The (11-20) face of 6H-perovskite Ba3Ir2MgO9 (top layer 3 O, then Ba3MgIr2O3) was studied in DFT (r2SCAN), where its surface energy per unit area equals 0.93 J m⁻².
Within DFT (r2SCAN), Cs2HgO4Pb [C2, #5] is found to have a m_e* of 0.60 mₑ.